Computed values

r2SCAN run on Mo5As4 in I4/m finished: conventional cell volume = 304.9 Å³, number of atoms in the cell = 18
r2SCAN run on In4 Mg3 in Cmmm finished: cell volume = 325.6 Å³, number of atoms in the cell = 14